Computed values

## orthorhombic TaTiO₄ (space group No. 65)
PET-OMat-S (machine-learned potential) results
cell volume: 137.5 Å³
number of atoms in the cell: 12
volume per atom: 11.46 Å³